First-principles data

Q: What does r²SCAN+SOC give for electrons in Zr2N2S in P63/mmc (remark: The undoped crystal's own electrons and holes change the coefficient by 10 μV/K or more up to 10¹⁸ per cm³ at 900 K, and the second set's often at heavier doping and lower temperature too. Those values hang on the gap, and on giving electrons and holes the same relaxation time. r2SCAN usually makes a gap too narrow. HSE06 gives these bands a gap of 1.43 eV)?
A: The maximum S²σ/τ at 300 K is 6.2 ×10¹⁰ W/(m K² s), the maximum S²σ/τ at 600 K is 16 ×10¹⁰ W/(m K² s) and the maximum S²σ/τ at 900 K is 29 ×10¹⁰ W/(m K² s).